Compound & Symmetry & Case & Functional & Result & experiment \\
\hline
rock salt sodium chloride & Fm-3m & - & DFT-PBE & longitudinal acoustic velocity (polycrystalline average) 4.500 km/s; S-wave velocity of the polycrystalline material 2.598 km/s; Debye temperature derived from elastic moduli 302.1 K & longitudinal speed of sound 4.63 km/s (298 K), transverse speed of sound 2.59 km/s (halite, isotropic polycrystalline average), Debye temperature 321 K (0 K) \\
MgAuAl & Pnma & - & DFT (r2SCAN) & solar absorptance of a flat surface 28 %; −Re(ε)/Im(ε) at a wavelength of 300 nm 1.21; optical reflectivity at a wavelength of 300 nm 67 %; T$_{vis}$ (daylight, 10 nm thick film) 27 % & - \\
B$_{3}$N$_{2}$P & Imm2 & - & WC & calculated band gap 0.69 eV & - \\
TlCuBe$_{2}$Te$_{4}$ & I-4 & - & hybrid DFT (HSE06) & calculated band gap 0.74 eV & - \\
Y$_{2}$PdGe$_{3}$ & P6/mmm & - & DFT (r2SCAN) & net spin moment 0.00 Bohr magnetons per atom & - \\
ordered Hf$_{0.75}$Zr$_{0.25}$O$_{2}$ & P1 & +1.5% (001) biaxial strain & DFT (r2SCAN) & directionally averaged hole effective mass (harmonic mean) 1.775 m0; average in-plane stress (tensile positive) 6.997 GPa & - \\
LiCu$_{2}$P$_{2}$ & I4/mmm & - & DFT (r2SCAN) & mass density 4.62 g/cm³; E$_{compound}$ − E$_{competing}$ phases -21 meV per atom; cohesive energy 3.62 eV atom⁻¹; total density of states (TDOS) at E$_{F}$ 0.19 per eV per atom & - \\
KYO$_{2}$ & R-3m & temperature: 300, grain: 20 & Boltzmann equation in PET-MAD, on a structure that the potential relaxed and DFT didn't & average phonon thermal conductivity at 300 K from Boltzmann transport with an ML potential 7.01 W m-1 K-1; κ$_{ph}$ at 300 K along the most thermally conductive direction, from the BTE using a machine learning potential (MLP) 9.02 W m-1 K-1; LTC in the most thermally resistive direction at 300 K from the phonon Boltzmann equation with MLIP force constants 2.99 W m-1 K-1; ratio of κ$_{L}$ along the most conductive direction to that along the least conductive at 300 K (Boltzmann transport, ML interatomic potential) 3.02; isotopically pure mean κ$_{L}$ at 300 K (MLIP, BTE) 7.04 W m-1 K-1; MLIP-predicted mean relative line width of the phonon modes at 300 K from the Peierls-Boltzmann equation 2.2 % & - \\